Simulation summary

[r2SCAN with HSE06 band edges] Sn2ZnBeAs4 (I-4), As vacancy (V(As)), under the most favorable growth conditions for the defect: charge-state +1 formation energy (EF at the VB maximum) = 1.34 eV, charge-state 0 formation energy (EF at the VB maximum) = 1.52 eV, charge-state -1 formation energy (EF at the VB maximum) = 2.06 eV
[DFT (r2SCAN)] CaSrTe4 (P4/nbm): strong-absorption onset (α = 10 μm⁻¹) = 1.836 eV, optical reflectivity at a wavelength of 589 nm = 35.41 %, index of refraction at 589 nm = 3.333, index of refraction at 193 nm = 1.483, k (193 nm) = 1.958
[DFT (r2SCAN)] CuSrF6 (R-3m): mean Bader basin volume V_Bader of Sr = 15.9 Å3, mean Bader basin volume V_Bader of Cu = 6.3 Å3, mean Bader basin volume V_Bader of F = 12.6 Å3
[r2SCAN with HSE06 band edges] ZnSb2O6 (P42/mnm), Al on Zn's site, in the growth that favours it most (remark: further charges may be stable): formation energy for EF in the middle of the band gap = -1.29 eV